{"formula": "ordered Ge0.25Si0.75", "sg": "P-4m2", "case": "holes", "xc": "PBEsol on HSE06 bands with spin–orbit coupling", "DOS effective mass including valley degeneracy at 300 K [mₑ]": 0.48, "effective DOS at 300 K [×10¹⁹ per cm³]": 0.83, "modelled thermoelectric power at 1 × 10¹⁸ carriers/cm³ and 300 K [μV/K]": 360, "modelled peak thermoelectric power factor at 300 K [μW/(cm K²)]": 47, "ε∞": 12.2, "εs": 12.2}